Computed values

1. ordered W0.875Mo0.125Se2 [P-6m2], point defect Fe_{W}, site 3k at 0.83 0.17 0.5, in the growth that favours it most: r2SCAN+rVV10 with HSE06 band edges defect formation energy at the valence band maximum (q = +2) 1.75 eV, defect formation energy at the valence band maximum (q = +1) 1.46 eV, defect formation energy at the valence band maximum (q = 0) 1.67 eV, defect formation energy at the valence band maximum (q = -1) 2.55 eV, defect formation energy at the valence band maximum (q = -2) 3.76 eV, defect formation energy at the valence band maximum (q = -3) 5.27 eV
2. vanadium hemicarbide [I4/mcm]: PET-OMAD-S (machine-learned potential) (remark: without LO-TO splitting) highest Γ-point phonon frequency 592 cm^-1
3. yttrium(III) fluoride [P-3c1]: an estimate of Ce³⁺'s light (r2SCAN+U ΔSCF and a learned potential's force constants, scaled to measurement) estimated photon energy of 5d → 4f emission from trivalent cerium 4.63 eV
4. intermetallic CaScAg6 [C2/m]: r2SCAN meta-GGA unsigned quadrupole coupling constant (QCC) of Sc 6.83 MHz, highest-frequency Sc NQR line 1.46 MHz
5. Y3Ir2PtIn3 [P-62m]: r2SCAN meta-GGA spectral extent of optical hyperbolicity 0.00 eV, absorptive part ε_2 of the interband dielectric function averaged from 800 to 2500 nm 36
6. Ga5PBi2Sb2 [R3m]: rVV10 density of electronic states g(E) within roughly 0.2 eV on either side of the Fermi level 0.098 states/eV per atom
7. Cu3TeSe2 [Imm2]: r2SCAN meta-GGA formation energy per atom -0.13 eV per atom
8. non-crystalline Ga0.39Sn0.32In0.29O1.66: r2SCAN+rVV10 (remark: a learned potential made the glass) material density 6.23 g/cm3
9. Sn3ZnO4 (tin zinc oxide) [Amm2], ultrathin sheet, 3 layers: HSE06+D3 cleavage energy E_cl 0.36 J m-2
10. aluminium arsenide, V_{As}–Si_{Al} complex: HSE06 hybrid DFT (remark: Si_Al–v_As can rearrange into a lower defect) (2+/0) charge transition level above the VBM 0.91 eV, (2+/0) charge transition level below the CBM 1.18 eV, acceptor ionization energy (0/1-) 1.58 eV, (0/1-) charge transition level below the CBM 0.51 eV
11. K2LaCeTe4 (potassium lanthanum cerium telluride) [P2/m]: r2SCAN+rVV10 V/N 38.0 Å³/atom
12. 4H-carborundum, V_{C}–P_{Si} complex: HSE06 hybrid DFT complex binding energy for P_{Si}^{1+} + V_{C}^{2+} ⇌ (P_{Si}–V_{C})^{3+} (isolated defects minus complex) -0.94 eV, complex binding energy for P_{Si}^{1+} + V_{C}^{1+} ⇌ (P_{Si}–V_{C})^{2+} (isolated defects minus complex) 0.13 eV, complex binding energy for P_{Si}^{1+} + V_{C}^{0} ⇌ (P_{Si}–V_{C})^{1+} (isolated defects minus complex) 0.97 eV, complex binding energy for P_{Si}^{1+} + V_{C}^{1-} ⇌ (P_{Si}–V_{C})^{0} (isolated defects minus complex) 1.59 eV, complex binding energy for P_{Si}^{1+} + V_{C}^{2-} ⇌ (P_{Si}–V_{C})^{1-} (isolated defects minus complex) 1.92 eV